DFT results

compound & space group & method & remark & result \\
\hline
NbTaN$_{2}$ & P-3m1 & DFT-PBE & - & conventional cell volume 85.91 Å³; number of atoms in the cell 8 \\
Mo$_{2}$CAs & Pmm2 & MACE-MPA-0 (machine-learned potential) & doubtful: it relaxed to a cell whose proportions differ from the given one's by over 8% & unit cell volume (Z = 3) 159.1 Å³ \\